At the r2SCAN+rVV10 level, the (101) surface of Ag2CdSnSe2S2 (space group Fmm2) (ending in S over CdSn, from the bulk band edges) shows an E$_{vac}$ − E$_{VBM}$ of 6.91 eV.
At the hybrid DFT (HSE06) level, the (10-11) surface plane of trigonal Cu$_{2}$InGaO$_{4}$ (space group P-3m1) (terminated by a half-occupied layer of In, with O beneath, from the bulk band edges) shows an E$_{vac}$ − E$_{VBM}$ of 5.04 eV.
According to r2SCAN+rVV10, the (100) surface plane of monoclinic P$_{2}$S$_{7}$ (space group P2$_{1}$/c) (S-terminated, with S beneath, from the bulk band edges) has an E$_{vac}$ − E$_{VBM}$ of 6.55 eV.
According to r2SCAN+rVV10, the (110) surface plane of chalcopyrite CdGeAs$_{2}$ (As-terminated, with CdGe beneath, from the bulk band edges) has an E$_{vac}$ − E$_{VBM}$ of 4.97 eV.
According to r2SCAN+rVV10, the (112) surface of Sr5Sb3F (space group I4/mcm) (ending in half a plane of Sr2F2 over Sr, from the bulk band edges) has an E$_{vac}$ − E$_{VBM}$ of 2.50 eV.
At the hybrid DFT (HSE06) level, the (010) surface plane of triclinic Cd(H$_{2}$PO$_{3}$)$_{2}$·H$_{2}$O (space group P-1) (H-terminated, with O beneath, from the bulk band edges) shows an E$_{vac}$ − E$_{VBM}$ of 8.62 eV.
According to hybrid DFT (HSE06), the (01-12) surface plane of rhombohedral Ba$_{3}$SrBiO$_{6}$ (space group R-3) (terminated by a half-occupied layer of Ba$_{2}$Sr$_{2}$, with O beneath, from the bulk band edges) has an E$_{vac}$ − E$_{VBM}$ of 2.28 eV.
According to DFT (r2SCAN), the (100) surface plane of monoclinic YCuTe$_{2}$ (space group P2/m) has an E$_{vac}$ − E$_{VBM}$ of 5.05 eV.